First-principles data

SevenNet-0 (machine-learned potential) predicts that Hg2ZnTe3 (Immm) has a cell volume V (12 atoms) of 331.0 Å³.
vdW-DF-C09 gives LiNbO3-type lithium tantalate a volume of the unit cell (hexagonal axes, 30 atoms) of 317.0 Å³ and a volume per atom of 10.57 Å³.
DFT (PBE) predicts that LiScN2Cl2 (P21/c) has a unit cell volume of 244.4 Å³ and a number of atoms in the cell of 12.
MACE-MPA-0 (machine-learned potential) gives rhombohedral Sn<sub>3</sub>Si<sub>5</sub> (R3m) a unit cell volume (hexagonal axes) of 616.5 Å³ and a number of formula units Z of 3.
r2SCAN meta-GGA gives trigonal GaInTeO<sub>6</sub> (P321) a unit cell volume (27 atoms) of 306.4 Å³.
DFT (PBEsol) predicts that triclinic InCu<sub>2</sub>BTe<sub>2</sub>Se<sub>2</sub> (P1) has a unit cell volume (Z = 1) of 180.3 Å³ and a volume per atom of 22.53 Å³.
r2SCAN meta-GGA gives rhombohedral Ta<sub>2</sub>Hf<sub>5</sub>C<sub>6</sub>O<sub>2</sub> (R-3m) a unit cell volume (hexagonal axes, Z = 6) of 1088 Å³.
DFT (PBEsol) predicts that orthorhombic silver copper sulfide (Cmcm) has a unit cell volume (Z = 4) of 211.4 Å³ and a volume per atom of 17.62 Å³.
r2SCAN meta-GGA predicts that rhombohedral IrLa<sub>6</sub>O<sub>12</sub> (R-3) has a cell volume V (hexagonal axes, 57 atoms) of 913.7 Å³.
r2SCAN+rVV10 predicts that InAsSe3 (Cmc21) has a volume of the unit cell of 493.8 Å³ and a number of atoms in the cell of 20.
r2SCAN meta-GGA gives tetragonal Mg<sub>2</sub>BaSb<sub>2</sub> (I4/mmm) a unit-cell volume of 309.8 Å³, a number of formula units Z of 2 and a volume per atom of 30.98 Å³.
r2SCAN meta-GGA predicts that monoclinic NpCr<sub>2</sub>K<sub>3</sub>S<sub>6</sub> (C2/m) has a conventional cell volume of 542.2 Å³, a number of formula units Z of 2 and a volume per atom of 22.59 Å³.
TM gives orthorhombic Y<sub>2</sub>La<sub>2</sub>O<sub>4</sub>TeSe (Amm2) a unit-cell volume (20 atoms) of 393.6 Å³.
PET-OMAD-S (machine-learned potential) predicts that tetragonal MgKRbH<sub>4</sub> (I4mm) has a volume of the conventional unit cell (Z = 2) of 226.1 Å³ and a volume per atom of 16.15 Å³.
r2SCAN meta-GGA predicts that orthorhombic niobium(V) oxide (Pmmn) has a cell volume V (Z = 2) of 196.4 Å³.
MACE-MPA-0 (machine-learned potential) gives Ba2CuCd4Al3 (P-4m2) a unit cell volume of 259.1 Å³, a number of atoms in the cell of 10 and a volume per atom of 25.91 Å³.
DFT (PBEsol) gives monoclinic Si<sub>2</sub>GeSn (P2/m) a unit cell volume of 191.9 Å³ and a number of formula units Z of 2.
r2SCAN meta-GGA predicts that B27 titanium monosilicide has a unit-cell volume (Z = 4) of 117.9 Å³.
DFT (PBE) predicts that orthorhombic CoHfP (Pnma) has a unit cell volume of 163.8 Å³, a number of formula units Z of 4 and a volume per atom of 13.65 Å³.
DFT-LDA predicts that monoclinic Zn<sub>3</sub>Cd<sub>3</sub>SeTe<sub>5</sub> (P2/m) has a volume of the conventional unit cell of 284.6 Å³ and a number of atoms in the cell of 12.
DFT (PBE) predicts that VNiAs (Pnma) has a unit cell volume (12 atoms) of 157.0 Å³ and a volume per atom of 13.08 Å³.
PET-MAD (a learned potential that was trained on r2SCAN), at its own relaxed structure and not DFT's gives cotunnite-type stannous chloride (Pnma) a cell volume V (12 atoms) of 332.9 Å³.
DFT (PBEsol) predicts that orthorhombic GaAlNa<sub>2</sub>F<sub>8</sub> (Amm2) has a unit cell volume of 302.0 Å³ and a number of formula units Z of 2.
optB86b-vdW predicts that CdI2-type titanium ditelluride has a unit cell volume (3 atoms) of 79.44 Å³ and a volume per atom of 26.48 Å³.
r2SCAN meta-GGA predicts that K4PtP2 (R-3m) has a volume of the unit cell (hexagonal axes) of 707.2 Å³ and a number of atoms in the cell of 21.
MACE-MPA-0 (machine-learned potential) predicts that hexagonal GaNiPtSc (P6<sub>3</sub>mc) has a unit cell volume (8 atoms) of 128.9 Å³.
r2SCAN+U predicts that tetragonal FeCoSr<sub>2</sub>O<sub>6</sub> (I4/mmm) has a cell volume of 228.0 Å³, a number of atoms in the cell of 20 and a volume per atom of 11.40 Å³.
r2SCAN meta-GGA predicts that Co4Ga3Ge (R-3m) has a unit-cell volume (hexagonal axes) of 280.1 Å³ and a number of atoms in the cell of 24.
DFT (PBEsol) predicts that hexagonal Pb<sub>3</sub>Pd<sub>2</sub>Hf<sub>3</sub> (P-62m) has a unit cell volume (8 atoms) of 165.8 Å³.
DFT (PBE) gives tetragonal HfCu<sub>3</sub>Sb<sub>2</sub> (P4mm) a unit cell volume of 111.1 Å³ and a number of atoms in the cell of 6.
r2SCAN meta-GGA predicts that orthorhombic U<sub>2</sub>PtS<sub>4</sub> (Fdd2) has a unit cell volume (56 atoms) of 1197 Å³ and a volume per atom of 21.38 Å³.
rev-vdW-DF2 predicts that monoclinic Hg<sub>2</sub>SeTe (C2/m) has a conventional cell volume of 433.1 Å³, a number of atoms in the cell of 16 and a volume per atom of 27.07 Å³.